Y₂AgIn₈ in P4/mmm; r2SCAN; bulk elastic modulus 60 GPa